1. Ti3TaGe2C2 (P3m1, no. 156): DFT-r2SCAN unit cell volume (8 atoms) 107.8 Å³
2. NaAlGe (P4/nmm, no. 129): HSE06+D3 unit-cell volume (Z = 2) 119.6 Å³
3. MgZnO2 (R3m, no. 160): DFT-PBE unit cell volume (hexagonal axes) 147.3 Å³, number of formula units Z 3, volume per atom 12.28 Å³
4. MoRh2Al (P4/mmm, no. 123): OFR2 unit cell volume (4 atoms) 54.90 Å³, volume per atom 13.73 Å³
5. Zr3CO (R-3): DFT-r2SCAN unit-cell volume (hexagonal axes) 447.4 Å³, number of formula units Z 6
6. BiSb3Se3Te3 (Cm, no. 8): PBE+D3(BJ) volume of the conventional unit cell (20 atoms) 586.9 Å³, volume per atom 29.34 Å³
7. β-Cu2P2O7: DFT-PBE conventional cell volume (22 atoms) 259.3 Å³, volume per atom 11.79 Å³
8. Nb3W3AlSn (R3, no. 146): DFT-PBEsol volume of the unit cell (hexagonal axes, Z = 3) 399.8 Å³
9. CsCdScSe3 (Cmcm, no. 63): r²SCAN+rVV10 unit cell volume (Z = 4) 698.9 Å³
10. Li2SnN2 (P-3m1, no. 164): PET-MAD-S 1.6 (machine-learned potential) conventional cell volume 49.71 Å³, number of formula units Z 1
11. UCu2Si2 (I4/mmm, no. 139): HSEsol conventional cell volume 156.8 Å³, number of atoms in the cell 10
12. CaSrSn2O6 (Fm-3m, no. 225): MACE-MPA-0+D3(BJ) (machine-learned potential) cell volume V 536.9 Å³, number of formula units Z 4
13. RuCo8 (I4/mmm): DFT-PBEsol volume of the conventional unit cell (Z = 2) 194.7 Å³
14. Ti2NbNi (Cmmm, no. 65): PET-OMat-S (machine-learned potential) volume of the conventional unit cell (8 atoms) 124.6 Å³, volume per atom 15.58 Å³
15. MgMn2NP (Cmcm): DFT-PBEsol unit cell volume 221.3 Å³, number of atoms in the cell 20
16. BaAu2Si (Pm, no. 6): DFT-r2SCAN conventional cell volume 111.2 Å³, number of formula units Z 1
17. BaPbCl4 (P4/mmm, no. 123): DFT (LDA) unit-cell volume (Z = 1) 169.2 Å³
18. Gd2Ni2Pb (Cmmm, no. 65): DFT-r2SCAN unit-cell volume (10 atoms) 212.0 Å³
19. ordered Sn0.125Ge0.125Si0.75 (Amm2, no. 38): GFN1-xTB (tight binding) unit cell volume 373.3 Å³, number of atoms in the cell 16
20. YCuSTe (P21/c, no. 14): DFT-PBEsol unit cell volume (16 atoms) 331.9 Å³, volume per atom 20.75 Å³
21. NbVO4 (I41md): DFT-r2SCAN volume of the unit cell 264.5 Å³, number of formula units Z 4
22. TaCoIrCu (F-43m, no. 216): DFT-r2SCAN volume of the unit cell (Z = 4) 219.2 Å³
23. Cd2HgSeTe2 (P3m1, no. 156): SevenNet-0 (machine-learned potential) unit cell volume (6 atoms) 207.0 Å³
24. ordered HgSe0.375Te0.625 (P3m1, no. 156): SevenNet-0 (machine-learned potential) volume of the unit cell 555.9 Å³, number of atoms in the cell 16
25. TiSiO4 (P2, no. 3): SevenNet-0 (machine-learned potential) cell volume V 305.2 Å³, number of formula units Z 3
26. MgSiAs2 (C222, no. 21): DFT-r2SCAN unit cell volume (24 atoms) 559.9 Å³, volume per atom 23.33 Å³
27. SnReS2Se2 (P3m1): r²SCAN+D3(BJ) unit cell volume 258.0 Å³, number of formula units Z 2
28. Ag3HgF7 (Cm): DFT-r2SCAN volume of the unit cell (22 atoms) 334.4 Å³
29. LuCuCoP2 (I-4m2, no. 119): PET-OMat-S (machine-learned potential) unit-cell volume 139.4 Å³, number of formula units Z 2, volume per atom 13.94 Å³
30. CaHF (P4/nmm): DFT-PBEsol cell volume V 79.00 Å³, number of atoms in the cell 6
31. Rb2HgF4 (I4/mmm, no. 139): AM05 unit cell volume 283.7 Å³, number of atoms in the cell 14
32. AgLiIn2Te4 (I-4): DFT-PBEsol volume of the unit cell (16 atoms) 522.6 Å³